DFT results

## Zn(0001) on ZrO2(100) (polar orthorhombic hafnia structure)
r2SCAN+rVV10 results
interface spacing: 2.24 Å

## YTaO4 (010) with an Ir (111) overlayer
r2SCAN+rVV10 results
interface spacing: 2.11 Å

## CoSi (001) with a Ta (110) overlayer
r2SCAN+rVV10 results
interface spacing: 1.94 Å